According to HSE06+D3(BJ), Hg$_{3}$Sb$_{2}$Br$_{2}$ in P$\bar{1}$ has a volume of the conventional unit cell of 226.6 Å³ and a number of atoms in the cell of 7.

According to r²SCAN+rVV10, Ru$_{2}$CoAl$_{4}$ in R$\bar{3}$m has a cell volume V (hexagonal axes) of 295.0 Å³ and a number of atoms in the cell of 21.

According to PET-OMat-S (machine-learned potential), Ta$_{2}$NbN$_{3}$ in P$\bar{6}$ has a unit cell volume (Z = 1) of 69.86 Å³.

According to MACE-MPA-0 (machine-learned potential), MgCeSn$_{2}$ in I$\bar{4}$2m has a unit cell volume of 845.4 Å³ and a number of atoms in the cell of 32.

At the r²SCAN+rVV10 level, HoGaBr6 in P-1 shows a cell volume V of 513.1 Å³ and a number of formula units Z of 2.

At the r²SCAN+U level, KAgPuCl5 in C2/c shows a unit cell volume (Z = 4) of 1011 Å³.

According to rVV10, C$_{14}$H$_{8}$Te$_{2}$ in P2$_{1}$/c has a cell volume (Z = 2) of 613.6 Å³.

According to PBE+D3(BJ), PdS$_{2}$ in P6$_{3}$/mmc has a unit cell volume (6 atoms) of 120.9 Å³ and a volume per atom of 20.14 Å³.

According to PBEsol, NaPb in P4/mmm has a unit cell volume of 54.95 Å³ and a number of atoms in the cell of 2.

According to PET-OMAD-S (machine-learned potential), InTaO$_{4}$ in C2/m has a cell volume (Z = 4) of 342.1 Å³.

According to PET-OMAD-S+D3(BJ) (machine-learned potential), In$_{2}$SeS in P$\bar{6}$m2 has a unit-cell volume of 208.6 Å³ and a number of atoms in the cell of 8.

At the PET-OMat-S (machine-learned potential) level, TaWNb4 in Cmmm shows a unit-cell volume of 214.3 Å³ and a number of atoms in the cell of 12.

According to BEEF-vdW, CaRh2GeP in I4mm has a unit-cell volume of 173.3 Å³ and a number of formula units Z of 2.

At the r2SCAN level, YMn6Sn6 in P6/mmm shows a unit cell volume (13 atoms) of 255.6 Å³.

At the LDA level, ZrSSe in P3m1 shows a cell volume V (Z = 1) of 66.71 Å³.

According to PBEsol, CaSbN in P2$_{1}$/m has a unit cell volume (Z = 2) of 120.6 Å³ and a volume per atom of 20.11 Å³.

At the r2SCAN level, Ti$_{3}$Mo in Immm shows a cell volume of 133.0 Å³ and a number of formula units Z of 2.

According to r2SCAN, KPtP in P2$_{1}$3 has a volume of the unit cell of 269.2 Å³, a number of atoms in the cell of 12 and a volume per atom of 22.43 Å³.

At the HSE06 level, chalcopyrite AgInS$_{2}$ in I$\bar{4}$2d shows a unit cell volume of 397.1 Å³ and a number of atoms in the cell of 16.

According to r2SCAN, V$_{3}$In$_{2}$Sn$_{5}$ in P4/mbm has a unit cell volume (80 atoms) of 1754 Å³ and a volume per atom of 21.92 Å³.

According to r2SCAN, Mn$_{2}$IrPt$_{9}$ in P4/mmm has a cell volume (Z = 1) of 180.1 Å³.

According to PET-OMAD-S (machine-learned potential), GaVC2 in P63mc has a unit-cell volume of 94.22 Å³ and a number of formula units Z of 2.

At the r2SCAN level, TiSiO$_{4}$ in P2$_{1}$ shows a unit-cell volume of 245.5 Å³ and a number of formula units Z of 2.

At the r2SCAN level, Ba$_{3}$CdGa$_{2}$Si$_{3}$ in P$\bar{6}$2m shows a unit cell volume of 251.3 Å³ and a number of formula units Z of 1.

At the PBE+D3(BJ) level, ZnSnAs$_{2}$ in R3m shows a cell volume (hexagonal axes, Z = 3) of 305.7 Å³ and a volume per atom of 25.48 Å³.

According to r2SCAN, Hf4BSe3 in R3m has a cell volume V (hexagonal axes, Z = 3) of 434.6 Å³.

According to r2SCAN, Nb12P7 in P-6 has a unit cell volume of 298.7 Å³, a number of atoms in the cell of 19 and a volume per atom of 15.72 Å³.

According to r2SCAN, LiMgTa$_{4}$O$_{12}$ in I4$_{1}$md has a unit cell volume of 828.0 Å³ and a number of formula units Z of 4.

At the HSE06 level, Zn4SeSTe2 in Ama2 shows a conventional cell volume (32 atoms) of 801.2 Å³.

At the r2SCAN level, Li$_{7}$Ti$_{11}$O$_{24}$ in C2/m shows a unit cell volume of 877.8 Å³ and a number of atoms in the cell of 84.

At the r2SCAN level, CaSi2B2O8 in Pnma shows a conventional cell volume of 545.5 Å³ and a number of atoms in the cell of 52.

At the AM05 level, In4Cu4BiSb3 in P-43m shows a unit cell volume of 264.5 Å³, a number of atoms in the cell of 12 and a volume per atom of 22.04 Å³.